DFT results

We ran a learned potential, harmonic, on a structure that the potential relaxed and DFT didn't on rhombohedral B12HfTa2W2 (space group R-3m) and found that its ratio of the lowest phonon gap's upper edge to its lower (1 if there is no gap) by a learned potential is 2.09, its zero-point energy by a learned potential is 94.4 meV per atom and its vibrational entropy at 298 K by a learned potential is 230 J/(mol K).

We ran PBEsol+DMFT on trigonal Cr5Si (space group P-3m1) and found that its electronic heat capacity coefficient γ is 12.588 mJ/(mol K²).